Calculated properties

## V3PdSb3 (P21/c, No. 14)
r2SCAN+rVV10 results
density: 7.68 g/cc
cohesive energy per atom: 4.22 eV/atom
electronic density of states at the Fermi level N(EF): 0.423 per eV per atom

## MgTi4Co5 (P4/mmm, No. 123)
DFT-r2SCAN results
density: 6.30 g/cc
E_compound − E_competing phases: 11 meV/atom
cohesive energy per atom: 4.73 eV/atom
electronic density of states at the Fermi level N(EF): 0.45 per eV per atom